Boltzmann equation in r2SCAN+rVV10 run on orthorhombic Mn₂FeO₅ (space group No. 63) finished: off-diagonal share of the phonon thermal conductivity at 300 K (r2SCAN including dispersion interactions) = 15.6 %, mean phonon Γ/ω (r2SCAN+vdW, 300 K) = 6.0 %